Computed values

hexagonal SrCaNI (P6₃mc, #186)
functional: DFT-r2SCAN
cell volume: 198.6 Å³
number of formula units Z: 2
volume per atom: 24.83 Å³

monoclinic Sc₃Ir₇Si₄ (C2/m, #12)
functional: DFT-r2SCAN
unit cell volume (28 atoms): 426.4 Å³

monoclinic Am₄Cm₆O₁₉ (Cm, #8)
functional: DFT-r2SCAN
unit cell volume: 798.7 Å³
number of atoms in the cell: 58
volume per atom: 13.77 Å³

tetragonal Ba₂Sr₂Ca₄Si₃Ge (I4mm, #107)
functional: GAM
conventional cell volume: 803.7 Å³
number of atoms in the cell: 24

MgGe4Te5 (I4)
functional: r²SCAN+rVV10
volume of the unit cell (20 atoms): 531.6 Å³

tetragonal MoNi₄Cu (I422, #97)
functional: PET-OMat-S (machine-learned potential)
cell volume: 152.0 Å³
number of atoms in the cell: 12

tetragonal LiCdBN₂ (I4̄m2, #119)
functional: DFT-r2SCAN
unit-cell volume: 147.4 Å³
number of formula units Z: 2

orthorhombic bismuth selenoiodide (BiSeI) (Pnma, #62)
functional: DFT-r2SCAN
unit cell volume (Z = 4): 421.1 Å³

Tl4Ga4SSe7 (P3m1)
functional: PBE+D3(BJ)
conventional cell volume: 434.0 Å³
number of formula units Z: 1
volume per atom: 27.13 Å³

tetragonal Ni₄PtCu₁₅ (P4/mmm, #123)
functional: DFT-r2SCAN
cell volume V (20 atoms): 228.4 Å³

orthorhombic YFe₂SiC (Cmcm, #63)
functional: DFT-r2SCAN
cell volume V (Z = 4): 271.4 Å³

hexagonal TiAgIn (P6₃/mmc, #194)
functional: r²SCAN+D3(BJ)
cell volume V (6 atoms): 109.4 Å³

rhombohedral BaPdAlGa (R3m, #160)
functional: DFT-PBEsol
conventional cell volume (hexagonal axes, 12 atoms): 295.7 Å³

monoclinic Mg₃Ag₆In₂ (C2/m, #12)
functional: DFT-r2SCAN
unit cell volume (22 atoms): 421.3 Å³

monoclinic ZrHfO₄ (P2₁, #4)
functional: DFT-PBEsol
conventional cell volume: 137.8 Å³
number of formula units Z: 2

monoclinic In₄Al₂P₅As (Pm, #6)
functional: DFT-PBEsol
unit cell volume (12 atoms): 288.2 Å³

orthorhombic Ga₄AlPSb₄ (Imm2, #44)
functional: DFT-PBEsol
unit cell volume: 535.1 Å³
number of formula units Z: 2
volume per atom: 26.76 Å³

tetragonal Y₅IrZn₄ (P4/mmm, #123)
functional: DFT-r2SCAN
volume of the unit cell: 220.7 Å³
number of atoms in the cell: 10

tetragonal HfPbO₄ (I4̄m2, #119)
functional: SevenNet-0 (machine-learned potential)
volume of the conventional unit cell: 184.6 Å³
number of atoms in the cell: 12

trigonal In₃Al₃N₂As₄ (P3m1, #156)
functional: N12
cell volume V: 246.9 Å³
number of formula units Z: 1

tetragonal BaGa₄Si₃ (P4/mmm, #123)
functional: SG4
cell volume (8 atoms): 157.6 Å³
volume per atom: 19.70 Å³

monoclinic GaAlB₂As₄ (Pm, #6)
functional: DFT-r2SCAN
cell volume V: 145.7 Å³
number of formula units Z: 1

BaAu3As3 (Pm-3n)
functional: r²SCAN+rVV10
unit cell volume: 355.2 Å³
number of formula units Z: 2
volume per atom: 25.37 Å³

cubic ordered Sc₀.₅Ga₀.₅N (Fd3̄m, #227)
functional: PET-OMAD-S (machine-learned potential)
cell volume: 658.7 Å³
number of atoms in the cell: 64
volume per atom: 10.29 Å³